First-principles data

We ran r2SCAN on SrFe2As2 [I4/mmm] and found that its computed band gap is 0.00 eV.
When hexagonal CoGa$_{3}$Sm$_{8}$ [P6$_{3}$mc, #186] is calculated with r2SCAN, the ratio of bulk modulus to shear modulus is 2.28, the speed of longitudinal sound waves is 3.25 km/s, the transverse wave speed c$_{T}$ is 1.71 km/s, the mean sound velocity v$_{m}$ is 1.91 km/s, the θ$_{Debye}$ is 191 K and the amorphous limit of the lattice thermal conductivity is 0.42 W m⁻¹ K⁻¹.